Computed values

PbTa2V2O11 (R-3m) / r²SCAN / single-crystal elastic constant C11: 191 GPa / single-crystal elastic constant C12: 92.7 GPa / single-crystal elastic constant C13: 69.8 GPa / single-crystal elastic constant C33: 139 GPa / single-crystal elastic constant C44: 36.1 GPa / single-crystal elastic constant C14: 10.6 GPa
Zr2NbC3 (Pnma) / r²SCAN / single-crystal elastic constant C11: 506 GPa / single-crystal elastic constant C12: 116 GPa / single-crystal elastic constant C13: 147 GPa / single-crystal elastic constant C22: 537 GPa / single-crystal elastic constant C23: 115 GPa / single-crystal elastic constant C33: 510 GPa
CaAgScS3 (P21/m) / r²SCAN / single-crystal elastic constant C46: 0.8 GPa
indium orthotantalate (Pnc2) / r²SCAN / single-crystal elastic constant C44: 74.2 GPa / single-crystal elastic constant C55: 62.6 GPa / single-crystal elastic constant C66: 99.0 GPa